DFT results

K2Si4O9 (P-421m); r2SCAN+rVV10; cell volume V: 1008 Å³; number of formula units Z: 4
Cd2ZnS2Se (Imm2); Stillinger-Weber (force field); cell volume V: 289.4 Å³; number of atoms in the cell: 12; volume per atom: 24.12 Å³
GaAlP₂ (P3m1, #156); DFT-PBEsol; cell volume V (16 atoms): 324.5 Å³; volume per atom: 20.28 Å³
hexagonal perovskite CsMgCl₃; DFT-PBE; cell volume V: 300.6 Å³; number of formula units Z: 2
Mn₂Ru₃Ga₄ (P3̄m1, #164); DFT (r2SCAN); cell volume V (9 atoms): 124.9 Å³; volume per atom: 13.88 Å³
cubic CsPbBr3 (Pm-3m); DFT (LDA); cell volume V (5 atoms): 192.3 Å³; volume per atom: 38.46 Å³
MnZrSe₃ (C2/m, #12); DFT (r2SCAN); cell volume V: 488.8 Å³; number of formula units Z: 4; volume per atom: 24.44 Å³
TlPtPO₆ (P312, #149); MACE-MPA-0 (machine-learned potential); cell volume V (Z = 1): 105.4 Å³
Rb₂ZrAs₂ (P4̄m2, #115); r2SCAN+rVV10; cell volume V (5 atoms): 159.7 Å³
ScGa₃Al₂As₆ (P3m1, #156); DFT-PBE; cell volume V (Z = 1): 296.6 Å³
Mg₃Hg₂ZnS₆ (P3m1, #156); DFT (r2SCAN); cell volume V (Z = 1): 278.8 Å³
half-Heusler TiNiSn; BEEF-vdW; cell volume V: 213.2 Å³; number of formula units Z: 4